Calculated properties

LaSbO₃ [R3m] by HSE06+BSE (remark: doubtful) → binding energy of the lowest direct exciton 0.559 eV, energy of the lowest bright exciton 4.209 eV, refractive index at 589 nm with excitons 2.071
protactinium americium oxide Pa₄AmO₁₀ [R3̄m] by r2SCAN meta-GGA → electrons per atom (filled shells, Am 5f) 6.4, band centre from the Fermi level (filled shells, Am 5f) -1.21 eV, electrons per atom (filled shells, O 2p) 4.6, band centre from the Fermi level (filled shells, O 2p) -5.89 eV
AgHI₂ [I4/mcm], constrained to the KHI₂ lattice by r2SCAN meta-GGA → lowest optical phonon at the zone centre (negative if imaginary) -75.31 cm⁻¹, mean electronic relative permittivity 4.854, long-wavelength refractive index (mean over directions) 2.203
ScMg intermetallic [Pmmn] by r2SCAN meta-GGA → mean Bader charge (Sc) 0.42 e, mean Bader charge (Mg) -0.42 e
calcium tin iodide CaSn₃I₈ [R3̄m] by r2SCAN+rVV10 → energy above hull 1 meV/atom, cohesive energy 2.87 eV/atom, density 4.81 g/cm³, formation energy with spin-orbit coupling -0.834 eV/atom
CaRhCu intermetallic [Imma] by r2SCAN meta-GGA → states at the Fermi level per eV per atom of its element (Ca 3d) 0.23, states at the Fermi level per eV per atom of its element (Rh 4d) 0.98, states at the Fermi level per eV per atom of its element (Cu 3d) 0.19
AlAs/Ge heterostructure on a (110) Ge substrate by HSE06+SOC (remark: this method failed a lab check: barrier for electrons) → electron barrier from the first layer into the second 0.007 eV [measured: the interface of Ge with AlAs: conduction band offset = 0.67 eV (AlAs's edge is the higher, average over several interfaces, amorphous or crystalline Ge, photoemission)]
cobalt rhodium arsenide CoRhAs [P4/nmm] by r2SCAN meta-GGA → electrons per atom (filled shells, Co 3d) 7.9, band centre from the Fermi level (filled shells, Co 3d) -1.98 eV, electrons per atom (filled shells, Rh 4d) 8.3, band centre from the Fermi level (filled shells, Rh 4d) -2.57 eV, electrons per atom (filled shells, As 4s) 1.5, band centre from the Fermi level (filled shells, As 4s) -12.82 eV
Li₅V(PO₄)₂F₂ [P2₁/c] by r2SCAN+U → electron density of states mass 19 m_e, effective density of conduction states at 300 K 2.1e+21 per cm³, distance to the next conduction band of its spin 0.00 eV, distance to the conduction bottom of the other spin 0.02 eV, hole density of states mass 16 m_e, effective density of valence states at 300 K 1.6e+21 per cm³
bismuth oxide Bi₂O₃ [P6₃mc], electrons in the conduction band by r2SCAN+SOC → Seebeck coefficient at 600 K (doping 1e+18 per cm³) -551 μV/K, Seebeck coefficient at 600 K (doping 1e+19 per cm³) -357 μV/K, Seebeck coefficient at 600 K (doping 1e+20 per cm³) -190 μV/K, Seebeck coefficient at 600 K (doping 1e+21 per cm³) -72 μV/K
potassium tantalum molybdenum oxide K₃Ta₂MoO₉ [C2/m] by r2SCAN+U → nearest neighbours (Mo–O) 1.89 Å, nearest neighbours (Ta–O) 1.95 Å, nearest neighbours (K–O) 2.78 Å
C₉H₇Cl₂NO [P1̄] by r2SCAN+rVV10 → field gradient Vzz (O) 14.9 ×10²¹ V/m², field gradient's asymmetry (O) 0.63, quadrupole coupling size (O) 9.19 MHz, highest NQR line (O) 2.59 MHz, field gradient Vzz (N) 2.48 ×10²¹ V/m², field gradient's asymmetry (N) 0.09
Pt₂Sn₃ intermetallic [R3̄c], (112̄0) face, d_slab = 10.2 Å by MACE-MPA-0 (machine-learned potential) → surface energy 0.80 J/m²
ZnAlAsSe [R3m], point defect V_As by r2SCAN with HSE06 band edges (remark: further charges may be stable) → zero phonon line (electron capture at charge 0) 1.23 eV, relaxation energy (electron capture at charge 0) 0.91 eV
K3SmGa3B12S12I [P6322] by r2SCAN meta-GGA → field gradient Vzz (K) -1.19 ×10²¹ V/m², field gradient's asymmetry (K) 0.69, quadrupole coupling size (K) 1.73 MHz, highest NQR line (K) 0.932 MHz, field gradient Vzz (Ga) -5.87 ×10²¹ V/m², field gradient's asymmetry (Ga) 0.76
Sc₂Zn₂Ga₃ intermetallic [Cmcm] by r2SCAN meta-GGA → mean Bader basin volume (Sc) 12.5 Å³, mean Bader basin volume (Zn) 16.4 Å³, mean Bader basin volume (Ga) 21.5 Å³
Ca₂PtCu intermetallic [Amm2] by r2SCAN meta-GGA → width of hyperbolic range 0.00 eV, mean interband ε2 from 800 to 2500 nm 19
Zr₄Co₃Rh intermetallic [Pm], (0 0 1) face, Rh-terminated, with Zr beneath and, on the other side, Co-terminated, with Zr beneath by r2SCAN meta-GGA → mean surface energy 1.90 J/m², mean tensile surface stress averaged over directions 2.0 N/m
C₁₆H₂₀CoO₁₀ [P1̄] by r2SCAN+rVV10 → energy above hull 157 meV/atom, cohesive energy 4.85 eV/atom, density 1.81 g/cm³
bcc Ag, +2.4% axial strain in the [001] direction by HSE12s → density of states within about 0.2 eV of the Fermi level 0.243 states/eV per atom, mean Fermi velocity 16.03 10⁵ m/s
Li3Au4Al [I4/mmm] by r2SCAN meta-GGA → states at Fermi level with spin-orbit coupling 0.24 per eV per atom
lithium iron tin oxide Li₄FeSnO₆ [C2] by r2SCAN+U → net moment 0.00 μB per atom
V₃WSi₂C₆ [P3m1] by r2SCAN meta-GGA → density 5.683 g/cm³, mean distance to the nearest neighbour 1.919 Å, lattice constant a 3.124 Å, lattice constant c 16.07 Å, mean distance from the V site to its 4 nearest neighbours 1.947 Å
PdBi [P63/mmc] by r2SCAN meta-GGA → elastic constant (C11) 126 GPa, elastic constant (C12) 94.2 GPa, elastic constant (C13) 80.5 GPa, elastic constant (C33) 136 GPa, elastic constant (C44) 40.1 GPa